DFT results

Calculations on triclinic Pd4Ge (space group P-1, #2) with DFT-r2SCAN yield a ħω_p of 4.97 eV, a root-mean-square Fermi velocity of 5.47 ×10⁵ m/s, a ρ·λ of 11.6 ×10⁻¹⁶ Ω m², a lowest Drude plasma frequency of 4.70 eV, a maximum plasma frequency of 5.12 eV and a ρλ along the most favorable axis of 11.1 ×10⁻¹⁶ Ω m².

Calculations on monoclinic La4IrSeS2 (space group P2/m, #10) with PET-OMAD-S (machine-learned potential) (remark: without LO-TO splitting) yield a highest phonon wavenumber at q = 0 (without LO–TO splitting) of 244 1/cm.